Calculated properties

Compound & Space group & Method & Result \\
\hline
Sn4Hg2Se2STe3 & Pm & DFT (r2SCAN) & unit cell volume 369.1 Å³; number of atoms in the cell 12 \\
CrB-type ScSi & Cmcm & DFT (r2SCAN) & conventional cell volume (Z = 4) 144.6 Å³ \\
TaWB & Cmcm & DFT (PBE) & volume of the unit cell 155.8 Å³; number of formula units Z 4 \\
Cu$_2$AlBO$_4$ & I$\bar{4}$ & DFT (PBEsol) & unit cell volume (Z = 2) 150.5 Å³ \\
Ca2HfZr3Ir4 & C222 & r2SCAN+SOC & unit cell volume 445.2 Å³; number of formula units Z 2 \\
HfTa$_2$N & Immm & rev-vdW-DF2 & unit cell volume 123.4 Å³; number of formula units Z 2 \\
Cr$_3$B$_4$ & Immm & vdW-DF2 & unit-cell volume 116.1 Å³; number of formula units Z 2 \\
LaYO3 & P3m1 & CHGNet 0.3.0+D3(BJ) (machine-learned potential) & unit cell volume (Z = 1) 74.77 Å³ \\
ZrCoSi & Pnma & r2SCAN+rVV10 & volume of the unit cell (Z = 4) 174.4 Å³ \\
liberite (Li$_2$BeSiO$_4$) & - & DFT (r2SCAN) & cell volume 140.5 Å³; number of formula units Z 2 \\
NiO(OH) & Fdd2 & DFT (r2SCAN) & volume of the conventional unit cell 463.4 Å³; number of atoms in the cell 64 \\
PbBeZn$_2$S$_4$ & P3m1 & PET-OMat-S (machine-learned potential) & unit cell volume 173.1 Å³; number of atoms in the cell 8 \\